Calculated properties

compound & space group & functional & result \\
\hline
ZrCr3B2 & P6/mmm & PBE & cell volume V (Z = 1) 68.89 Å³ \\
LiAuO & Fddd & PBE+D3(BJ) & cell volume V (Z = 16) 604.8 Å³; volume per atom 12.60 Å³ \\
Zn2SnSeS3 & Cm & r2SCAN & cell volume V 327.0 Å³; number of atoms in the cell 14; volume per atom 23.36 Å³ \\
Ga2Al2NP3 & P3m1 & SevenNet-0 (machine-learned potential) & cell volume V 145.7 Å³; number of atoms in the cell 8; volume per atom 18.21 Å³ \\
rutile WO2 & P42/mnm & PBE & cell volume V (6 atoms) 67.43 Å³ \\
YCo(BO3)2 & P2/c & r2SCAN+U & cell volume V 207.2 Å³; number of atoms in the cell 20 \\
HfZr3Au4Al4 & Imm2 & MACE-MPA-0 (machine-learned potential) & cell volume V (24 atoms) 445.6 Å³; volume per atom 18.57 Å³ \\
Hf2LiIn & P4/mmm & HISS & cell volume V (Z = 1) 78.71 Å³ \\
L12 Ni3Sn & Pm-3m & TM & cell volume V 49.77 Å³; number of formula units Z 1; volume per atom 12.44 Å³ \\
GaAl3As3Bi & R3m & LDA & cell volume V (hexagonal axes, Z = 3) 586.4 Å³ \\
CaAu6P2 & I4/mmm & r2SCAN+rVV10 & cell volume V (Z = 2) 321.8 Å³ \\
CdGa2O4 & R3m & PBEsol & cell volume V (hexagonal axes, 42 atoms) 501.2 Å³; volume per atom 11.93 Å³ \\
CsRbBi2H2 & P1 & PBEsol & cell volume V 200.9 Å³; number of formula units Z 1 \\
In4NP2As & Pmm2 & PET-MAD-S 1.6 (machine-learned potential) & cell volume V 186.4 Å³; number of atoms in the cell 8 \\
TaNb4 & I4/mmm & PET-OMAD-S (machine-learned potential) & cell volume V 175.6 Å³; number of formula units Z 2; volume per atom 17.56 Å³ \\
KBiHf2O6 & P4/mmm & PBE & cell volume V (10 atoms) 140.4 Å³; volume per atom 14.04 Å³ \\
C10H6Te2 & P-1 & HSE06+D3 & cell volume V (Z = 2) 473.8 Å³ \\
Ta2ZrTiO8 & Pmm2 & PBEsol & cell volume V 124.2 Å³; number of formula units Z 1 \\
CsNbF6 & P3m1 & PBE0 & cell volume V 189.8 Å³; number of formula units Z 1 \\
Hf5NbFe4 & P4/mmm & r2SCAN & cell volume V (Z = 1) 162.0 Å³ \\
Cr3TlTe3 & P63/m & PBEsol & cell volume V 314.2 Å³; number of formula units Z 2 \\
GeSi5N8 & Pm & SevenNet-0 (machine-learned potential) & cell volume V 153.1 Å³; number of formula units Z 1; volume per atom 10.94 Å³ \\
Rb2Mg3Br8 & C2/m & r2SCAN+rVV10 & cell volume V 845.0 Å³; number of formula units Z 2; volume per atom 32.50 Å³ \\
BaEr2ZnO5 & Pnma & HSE06 & cell volume V 485.3 Å³; number of atoms in the cell 36 \\